## PdSrC4 (P6/mmm)
r²SCAN results
volume of the conventional unit cell: 184.7 Å³
number of formula units Z: 2
volume per atom: 15.39 Å³

## HgCd4Se2Te3 (Imm2)
Stillinger-Weber (force field) results
volume of the conventional unit cell: 626.3 Å³
number of atoms in the cell: 20

## Bi2PrO4I (P4/mmm)
GGA-PBEsol results
volume of the conventional unit cell (8 atoms): 148.1 Å³

## Ta4Ti5 (I4/mmm)
SG4 results
volume of the conventional unit cell: 308.0 Å³
number of atoms in the cell: 18

## CoNi7Si8 (P-1)
r²SCAN results
volume of the conventional unit cell (Z = 2): 379.2 Å³

## Sn4AuTe2Se (P2/m)
r²SCAN+rVV10 results
volume of the conventional unit cell (8 atoms): 218.4 Å³
volume per atom: 27.30 Å³

## Ni5Fe3Mn2 (P4/mmm)
MEAM (force field) results
volume of the conventional unit cell (10 atoms): 115.8 Å³

## ZnEu2Ge3 (P-3m1)
PBE+U results
volume of the conventional unit cell: 293.8 Å³
number of formula units Z: 2
volume per atom: 24.48 Å³

## W6SiAs (Pm-3)
LAK results
volume of the conventional unit cell: 124.3 Å³
number of atoms in the cell: 8

## In8SeSTe6 (Cmm2)
r²SCAN results
volume of the conventional unit cell: 1026 Å³
number of formula units Z: 2

## Mo7CoK16O32 (Pm)
r²SCAN+U results
volume of the conventional unit cell (56 atoms): 1029 Å³
volume per atom: 18.37 Å³

## NiIrFeNb (P2/m)
r²SCAN results
volume of the conventional unit cell (4 atoms): 53.57 Å³

## AgMnP2O8 (P2_1/c)
r²SCAN+U results
volume of the conventional unit cell: 277.4 Å³
number of atoms in the cell: 24
volume per atom: 11.56 Å³

## Al2RuTi (F-43m)
LDA results
volume of the conventional unit cell: 221.3 Å³
number of atoms in the cell: 16
volume per atom: 13.83 Å³

## La5Ir2Au (I4/mcm)
r²SCAN results
volume of the conventional unit cell: 899.8 Å³
number of atoms in the cell: 32
volume per atom: 28.12 Å³

## Ru3Rb4Cl12 (R-3m)
r²SCAN+rVV10 results
volume of the conventional unit cell (hexagonal axes): 1432 Å³
number of formula units Z: 3

## BiAlBa2O6 (Fm-3m)
HSE results
volume of the conventional unit cell (Z = 4): 531.4 Å³
volume per atom: 13.29 Å³

## AgSrSi3 (I4mm)
AM05 results
volume of the conventional unit cell (10 atoms): 193.6 Å³

## CoLaMg4 (P-62m)
GGA-PBE results
volume of the conventional unit cell: 405.4 Å³
number of formula units Z: 3

## Ga2In4As3Sb3 (P3m1)
GGA-PBEsol results
volume of the conventional unit cell (Z = 1): 354.4 Å³
volume per atom: 29.54 Å³

## Pt2Ti5Ta (P-4m2)
HSE results
volume of the conventional unit cell: 127.7 Å³
number of formula units Z: 1
volume per atom: 15.96 Å³

## L10 iron platinum (P4/mmm)
LDA results
volume of the conventional unit cell (Z = 1): 26.11 Å³

## CsGeTaS5 (P-1)
r²SCAN+rVV10 results
volume of the conventional unit cell: 414.4 Å³
number of formula units Z: 2

## Y2SrSi3O10 (P4/mmm)
r²SCAN results
volume of the conventional unit cell (16 atoms): 168.6 Å³